DFT results

crystal; space group; case; functional; average in-plane stress (σxx + σyy)/2 (tensile > 0) [GPa]
MgCoNi3O8; R-3m; +3% biaxial strain in the (11-20) plane; hybrid DFT (HSE06); 6.229
HgAsSb; P3m1; +2% (0001) biaxial strain, out-of-plane dimension fixed; mBEEF; 0.760